* ScAs/3C-SiC (110): r2SCAN with HSE06 band edges (remark: this method failed its lab check) electron barrier 0.54 eV, hole barrier 1.68 eV
* TaIr3 (100)/NaCl (100): r2SCAN+rVV10 with HSE06 band edges (remark: this method failed a lab check: a barrier's change between two metals on one substrate) electron barrier 2.04 eV, hole barrier 4.65 eV
* CuAl2 (211)/Ba2ZnSb2 (011): r2SCAN+rVV10 with HSE06 band edges (remark: this method failed a lab check: a barrier's change between two metals on one substrate) electron barrier 0.61 eV, hole barrier 0.00 eV
* TiSi/Si (100), with La segregated at the interface: r2SCAN with HSE06 band edges (remark: this method failed its lab check) electron barrier 0.25 eV, hole barrier 0.87 eV
* HfSi (110)/InGaP2 (001) [zincblende (100)]: r2SCAN+rVV10 with HSE06 band edges (remark: this method failed a lab check: a barrier's change between two metals on one substrate) electron barrier 0.811 eV, hole barrier 0.970 eV
* ScAl3 (100)/Mg2NF (100), coincidence cell 3: r2SCAN+rVV10 with HSE06 band edges (remark: this method failed a lab check: a barrier's change between two metals on one substrate) electron barrier 0.778 eV, hole barrier 2.89 eV
* monolayer GaS on TiN(110): r2SCAN+rVV10 with HSE06 band edges (remark: the sheet didn't stay whole; this method failed a lab check: a barrier's change between two contacts, against spectra) electron barrier 0.979 eV, hole barrier 2.295 eV
* MnAs (10-10)/CaSe (100): r2SCAN+rVV10 with HSE06 band edges (remark: this method failed a lab check: a barrier's change between two metals on one substrate) electron barrier 1.96 eV, hole barrier 0.891 eV
* Er5Ga3/InGaP2 (001): r2SCAN with HSE06 band edges (remark: this method failed its lab check; 4f levels left out) electron barrier 0.78 eV, hole barrier 0.95 eV
* 1L MoSe2 on a Bi (01-12) electrode: r2SCAN+rVV10 with HSE06 band edges (remark: this method failed a lab check: a barrier's change between two contacts, against spectra) electron barrier 0.531 eV, hole barrier 1.27 eV
* a-Si0.7Hf0.3O2/SiGe interface: r2SCAN with hybrid band edges (remark: a learned potential made the glass; this method failed its lab check) electron barrier 2.915 eV, hole barrier 4.651 eV
* ScCo/β-Ga2O3 (001): r2SCAN with HSE06 band edges (remark: this method failed its lab check) electron barrier -0.07 eV, hole barrier 4.26 eV
* Cu/AlGaN2 (10-10): r2SCAN with HSE06 band edges (remark: this method failed its lab check) electron barrier 2.05 eV, hole barrier 2.13 eV
* 1L HfS2 on a Cd (0001) electrode: r2SCAN+rVV10 with HSE06 band edges (remark: this method failed a lab check: a barrier's change between two contacts, against spectra) electron barrier 0.234 eV, hole barrier 1.82 eV
* NiAl (110)/rhombohedral trifluoride-structured AlF3 (11−20) interface: r2SCAN+rVV10 with HSE06 band edges electron barrier 2.50 eV
* Ir(001) on SrO(110) (rock salt structure): r2SCAN+rVV10 with HSE06 band edges electron barrier 2.07 eV